DFT results

Al3NbO7 (Cmcm) by r2SCAN → frequency of the lowest Γ-point optical mode (negative values denote imaginary frequencies) -163.2 1/cm, average high-frequency dielectric constant 3.751, n∞ (orientational average) 1.937
Zn2Si2AsP3 (C2, #5) by r2SCAN → a-axis lattice thermal conductivity at 300 K (r2SCAN, phonon BTE) 23.59 W/m·K, r2SCAN lattice thermal conductivity κL in the b direction at 300 K from the phonon Boltzmann equation 20.80 W/m·K, lattice thermal conductivity along the c axis at 300 K (BTE, r2SCAN) 24.66 W/m·K, cutoff MFP giving half of the total lattice thermal conductivity at 300 K by the BTE with the r2SCAN meta-GGA 435.9 nm, mean κ_lat at 300 K with no phonon–isotope scattering (r2SCAN phonon BTE) 23.92 W/m·K, relative weight of four-phonon processes in the scattering of heat-conducting phonons at 300 K (r2SCAN Boltzmann transport) 5.5 %